First-principles data

PET-OMAD-S (machine-learned potential) gives hexagonal LaCdGe [P63mc] a formation energy of -0.6 eV per atom.
PBEsol+D3(BJ) predicts that a sheet of monoclinic BiSb3Se2Te4 [Cm] (thickness 1 layer) (remark: doubtful: it includes the strain energy of another functional's geometry) has a formation energy of -0.1 eV per atom.